Computed values

Ca3Co2O7 in #36 by r2SCAN+U => convex hull distance ΔE_hull 83 meV per atom, mass per unit volume 4.46 g/cm³
BaPd2Al3 in #63 by DFT-r2SCAN => elastic shear modulus 43.2 GPa, modulus of elasticity in tension 111 GPa, Poisson's ratio ν 0.29, mass per unit volume 5.90 g/cm³, incompressibility K 87.1 GPa, A_U 0.50
ScTi2SnN in #123 by DFT-r2SCAN => ε_2 at 3 eV excluding the intraband (Drude) term 12, ε_2 at 5 eV excluding the intraband (Drude) term 9.8
Sr2ZnMoO6 in #14 by DFT-r2SCAN => elastic constant C44 75.3 GPa, elastic constant C55 80.3 GPa, elastic constant C66 39.7 GPa, elastic constant C15 -2.9 GPa, elastic constant C25 0.1 GPa, elastic constant C35 1.2 GPa
CeAc2CuS5 in #36 by DFT-r2SCAN => plasma frequency ω_p 0.67 eV, r.m.s. Fermi speed 1.44 ×10⁵ m/s, ρ_0 × λ 339 ×10⁻¹⁶ Ω m², minimum plasma frequency 0.51 eV, highest plasma frequency ω_p in any direction 0.74 eV, resistivity–mean free path product along the best axis 248 ×10⁻¹⁶ Ω m²
BaMg2P2 in #164 by DFT-HSE06 => theoretical direct gap E_g^dir 2.50 eV, theoretical electronic band gap E_g with SOC included 1.76 eV
Zn2CrAl3O8 in #166 by DFT-r2SCAN => theoretical energy gap 3.12 eV
Li2BiSbSe4 in #10 by SevenNet-0 (machine-learned potential) => minimum optical phonon frequency ω_min at the Γ point (imaginary modes negative) -38.16 cm-1
Mg2MoO4(SeO3) in #4, at 300 K by DFT-r2SCAN => κ_ph 2.1 W/m-K, lattice thermal conductivity κ_l in the absence of isotopic disorder 2.1 W/m-K, lattice thermal conductivity of a polycrystal with 100 nm grains 1.6 W/m-K, lattice thermal diffusivity α_L 0.94 mm²/s, isochoric heat capacity per unit volume 2.20 MJ/(m³ K), mode-heat-capacity-weighted average anharmonic linewidth as a percentage of frequency 3.2
ScGaO3 in #185, positive charge carriers (holes) by r2SCAN + SOC => Seebeck coefficient S at T = 300 K and doping concentration 1e+18 cm⁻³ 774 μV K⁻¹, Seebeck coefficient S at T = 300 K and doping concentration 1e+19 cm⁻³ 575 μV K⁻¹, Seebeck coefficient S at T = 300 K and doping concentration 1e+20 cm⁻³ 378 μV K⁻¹, Seebeck coefficient S at T = 300 K and doping concentration 1e+21 cm⁻³ 187 μV K⁻¹
Sc6Fe2Zn in #71 by DFT-r2SCAN => Bader volume averaged over Sc sites 15.2 Å³, Bader volume averaged over Fe sites 27.8 Å³, Bader volume averaged over Zn sites 34.1 Å³
Y2MnCuC in #123 by DFT-r2SCAN => L* 72, redness (a*) -6, CIELAB b* 4, CIE 1976 a,b chroma 7
AgZn3ScSe5 in #156 by r2SCAN+rVV10 => theoretical direct gap E_g^dir 1.56 eV
Sr4CaO5 in #166 by DFT-r2SCAN => enthalpy of formation -3.02 eV per atom
In2GaAl3P6 in #21 by DFT-PBEsol => ε_s 11.9
Co2NbSe3 in P21/m by r2SCAN+rVV10 => magnetic moment per atom 0.00 μB/atom